Computed values

crystal & method & single-crystal elastic constant C11 [GPa] & single-crystal elastic constant C12 [GPa] & single-crystal elastic constant C13 [GPa] & single-crystal elastic constant C22 [GPa] & single-crystal elastic constant C23 [GPa] & single-crystal elastic constant C33 [GPa] \\
\hline
davidlloydite (Zn3(AsO4)2·4H2O) & r²SCAN & 75.6 & 22.7 & 42.4 & 114 & 37.9 & 124 \\